DFT results

At the r2SCAN level, U2AsN2 in P-3m1 shows an average volume per atom of 17.4 A^3/atom.